Calculations on Tl2ScPaSe4 (P2/m) with r2SCAN+rVV10 yield a conventional cell volume of 219.2 Å³, a number of atoms in the cell of 8 and a volume per atom of 27.40 Å³.